Simulation summary

According to r²SCAN, SrCoNi$_{2}$ [R$\bar{3}$m] has a unit cell volume (hexagonal axes, Z = 3) of 222.7 Å³ and a volume per atom of 18.56 Å³.